r²SCAN run on Bi₄Cd₅Sr [P3̄m1], -1% [112̄0] uniaxial strain finished: mean transverse strain = 0.384 %
r²SCAN run on C₄Nb₂SiTi [P3m1], +2.4% [112̄0] uniaxial strain finished: mean transverse strain = -0.973 %
r²SCAN run on MgRhZr₂ [P4mm], +1.5% [110] uniaxial strain finished: mean transverse strain = -0.487 %
r²SCAN run on CuAu-ordered In₀.₅Ga₀.₅P, -1% [001] uniaxial strain finished: mean transverse strain = 0.337 %